monoclinic Fe2SnI8 (space group No. 12) by r2SCAN + SOC → Fe orbital magnetic moment (spin quantization axis along b) 0.119 Bohr magnetons